First-principles data

According to DFT-PBEsol, C1 K1 N1 O1 [Pnma, no. 62] has a ρ$_{calc}$ of 1.72 g/cm^3.
At the DFT (r2SCAN) level, F1 Li3 Mn2 P2 [Imm2, no. 44] shows a ρ$_{calc}$ of 2.97 g/cm^3, an E$_{hull}$ (compound itself excluded from the hull) of 55 meV/atom and an E$_{coh}$ of 3.66 eV per atom.
At the DFT (r2SCAN) level, Li4ZnF6 [R3] shows a ρ$_{calc}$ of 3.39 g/cm^3 and an E$_{coh}$ of 4.17 eV per atom.
At the DFT (r2SCAN) level, Au1 Ge1 La1 Zn1 [Cmcm, no. 63] (spin polarization neglected) shows a ρ$_{calc}$ of 9.06 g/cm^3, an E$_{coh}$ of 3.87 eV per atom and a density of states at the Fermi level of 0.32 per eV per atom.
At the DFT-PBE level, RbIr2O6 [Fd-3m] shows a ρ$_{calc}$ of 7.14 g/cm^3, an E$_{coh}$ of 4.73 eV per atom and a density of states at the Fermi level of 0.81 per eV per atom.
According to r2SCAN+rVV10, As1 Ga2 In1 P2 [Cm, no. 8] has a ρ$_{calc}$ of 4.80 g/cm^3, an E$_{hull}$ (compound itself excluded from the hull) of 33 meV/atom and an E$_{coh}$ of 3.57 eV per atom.
At the r2SCAN+rVV10 level, Br1 Cd1 [P-3m1, no. 164] shows a ρ$_{calc}$ of 5.24 g/cm^3, an E$_{hull}$ (compound itself excluded from the hull) of 72 meV/atom and an E$_{coh}$ of 2.10 eV per atom.
At the r2SCAN+U level, Fe4 H3 O8 [Pm, no. 6] shows a ρ$_{calc}$ of 4.29 g/cm^3, an E$_{hull}$ (compound itself excluded from the hull) of 59 meV/atom and a density of states at the Fermi level of 0.13 per eV per atom.
According to DFT (r2SCAN), H7 Sc1 V2 [I4$_{1}$md, no. 109] has a ρ$_{calc}$ of 3.89 g/cm^3, an E$_{hull}$ (compound itself excluded from the hull) of 122 meV/atom, an E$_{coh}$ of 3.26 eV per atom and a density of states at the Fermi level of 0.31 per eV per atom.
Measurements on Mo2B (I4/mcm) find a density of 9.2 g/cm³ (tetragonal, 298 K). According to DFT (r2SCAN), CuAl2-type Mo$_{2}$B has a ρ$_{calc}$ of 9.24 g/cm^3, an E$_{hull}$ (compound itself excluded from the hull) of 24 meV/atom, an E$_{coh}$ of 6.14 eV per atom and a density of states at the Fermi level of 0.66 per eV per atom.
At the DFT-PBEsol level, Ga3 Nb2 Zr3 [P6$_{3}$/mcm, no. 193] shows a ρ$_{calc}$ of 7.56 g/cm^3 and a density of states at the Fermi level of 0.58 per eV per atom.
At the optB86b-vdW level, Ge1 I2 La2 [R-3m, no. 166] shows a ρ$_{calc}$ of 5.43 g/cm^3 and an E$_{hull}$ (compound itself excluded from the hull) of -9 meV/atom.